Simulation summary

At the PW91 level, MgHg4S4Se (R3m) shows a unit cell volume (hexagonal axes) of 807.7 Å³, a number of atoms in the cell of 30 and a volume per atom of 26.92 Å³.
At the LDA level, MoN (P63/mmc, no. 194) shows a unit cell volume of 77.60 Å³, a number of atoms in the cell of 8 and a volume per atom of 9.700 Å³.
At the r²SCAN level, RbCaSbBr6 (P-31m, no. 162) shows a unit cell volume (Z = 2) of 683.8 Å³.
At the r2SCAN+rVV10 level, BiZn2RhO5 (Cm, no. 8) shows a unit cell volume (Z = 16) of 1727 Å³.